[r2SCAN+U] MgO (I41md): unit-cell volume (Z = 4) = 76.80 Å³, volume per atom = 9.600 Å³